Calculated properties

As1 In1 Pb1 Se1 [R3m, no. 160]; SevenNet-0 (machine-learned potential); cell volume V (hexagonal axes, 12 atoms): 411.1 Å³; volume per atom: 34.26 Å³
FeRuPt14 [Amm2]; r2SCAN meta-GGA; cell volume V (Z = 2): 483.5 Å³; volume per atom: 15.11 Å³
PbTi2SnO6 [Amm2]; SevenNet-l3i5 (machine-learned potential); cell volume V: 286.5 Å³; number of formula units Z: 2; volume per atom: 14.33 Å³
Ag1 Cu3 Ni2 [Pm, no. 6]; EAM (force field); cell volume V (Z = 1): 76.44 Å³
K2 O6 Ta1 V1 [Fm-3m, no. 225]; MACE-MPA-0 (machine-learned potential); cell volume V: 490.1 Å³; number of atoms in the cell: 40
O7 W1 Y3 [Cmcm, no. 63]; r²SCAN+U; cell volume V: 574.6 Å³; number of formula units Z: 4
Mn1 Te4 [P4/mcc, no. 124]; PET-OMat-S (machine-learned potential) (remark: not the ground state); cell volume V (Z = 2): 301.8 Å³
Au6 Nb1 P1 S8 [P-4m2, no. 115]; GGA-PBEsol; cell volume V: 434.8 Å³; number of atoms in the cell: 16
Al1 Bi1 La2 O6 [P-6m2, no. 187]; GGA-PBE; cell volume V (10 atoms): 160.7 Å³
Ga1 Mn3 Na2 O8 [C2/c, no. 15]; PBE+U; cell volume V: 647.4 Å³; number of formula units Z: 4
Cd1 In4 Mg1 O8 [F-43m, no. 216]; SevenNet-0 (machine-learned potential); cell volume V: 780.3 Å³; number of formula units Z: 4
N6 Sc5 Y1 [P2/m, no. 10]; RPBE; cell volume V: 148.2 Å³; number of formula units Z: 1
RbCuFeF7 [P21]; r²SCAN+U; cell volume V (20 atoms): 277.6 Å³
K1 Na1 S4 Ta2 [P-3m1, no. 164]; GGA-PBEsol; cell volume V (8 atoms): 146.9 Å³
Cl1 H1 La1 [R-3m, no. 166]; vdW-DF-cx; cell volume V (hexagonal axes): 399.1 Å³; number of atoms in the cell: 18
S2 Sb1 [C2/m, no. 12]; r²SCAN+rVV10; cell volume V (24 atoms): 574.6 Å³; volume per atom: 23.94 Å³
Co2 Hf1 Y1 Zn1 [Imm2, no. 44]; r2SCAN meta-GGA; cell volume V: 167.5 Å³; number of atoms in the cell: 10
Bi1 Cd1 K1 [P4/nmm, no. 129]; PBEsol+D3(BJ); cell volume V (Z = 2): 182.6 Å³; volume per atom: 30.43 Å³
Pb2 S1 Se1 [R-3m, no. 166]; r2SCAN meta-GGA; cell volume V (hexagonal axes): 333.6 Å³; number of atoms in the cell: 12
Gd2 Mn1 O6 [I-42m, no. 121]; GGA-PBE; cell volume V (Z = 2): 256.7 Å³
Li1 O8 [F222, no. 22]; DFT-LDA; cell volume V: 335.2 Å³; number of formula units Z: 4
Ga1 O5 Sr1 Ta1 [C2/c, no. 15]; SevenNet-l3i5 (machine-learned potential); cell volume V: 452.3 Å³; number of formula units Z: 4
Fe1 Ni2 Zn1 [Pmmm, no. 47]; GGA-PBE; cell volume V (Z = 1): 47.11 Å³; volume per atom: 11.78 Å³
CsSCN [Pnma]; r²SCAN0; cell volume V: 425.3 Å³; number of formula units Z: 4
Mo1 N2 Zr1 [P-3m1, no. 164]; RPBE; cell volume V (4 atoms): 45.34 Å³
Au1 C1 Nb2 [R-3m, no. 166]; MACE-MPA-0 (machine-learned potential); cell volume V (hexagonal axes): 182.2 Å³; number of formula units Z: 3
As4 Mg3 Sb2 [C2/m, no. 12]; r²SCAN+rVV10; cell volume V (Z = 2): 435.1 Å³; volume per atom: 24.17 Å³
Ag1 Al1 Sc4 Se8 [P-42m, no. 111]; r2SCAN meta-GGA; cell volume V: 405.7 Å³; number of formula units Z: 1
C1 Nb2 Pt1 [P6₃/mmc, no. 194]; r2SCAN meta-GGA; cell volume V: 114.5 Å³; number of formula units Z: 2
Mg1 N2 Sn1 [Pmc2₁, no. 26]; r²SCAN+rVV10; cell volume V: 110.2 Å³; number of atoms in the cell: 8
Al1 In5 Ni2 [P2/m, no. 10]; GGA-PBE; cell volume V (8 atoms): 164.9 Å³
O5 Ta2 [Cm, no. 8]; r2SCAN meta-GGA; cell volume V: 536.8 Å³; number of atoms in the cell: 42